| Crystal | Theory | Closest atomic contact across the interface [Å] | Interface dipole (ID) [eV] |
|---|---|---|---|
| ZrSi2(010)/BaF2(111) | r2SCAN+rVV10 | 2.13 | 2.17 |
| trigonal GeO2(10-10)/LaBO3(011) | r2SCAN+rVV10 | 1.76 | 1.94 |
| hexagonal C(0001)/Ba2OTe(001) | r2SCAN+rVV10 | 3.57 | 0.07 |
| Co2FeAl(111)/LaNbO4(22-1) | r2SCAN+rVV10 | 1.75 | 0.568 |